First-principles data

1. Sn₃GeTe₄ (space group Amm2): mBEEF (remark: doubtful: it includes the strain energy of another functional's geometry) energy of mixing from GeTe and SnTe in the I4/mmm structure 13.91 meV/atom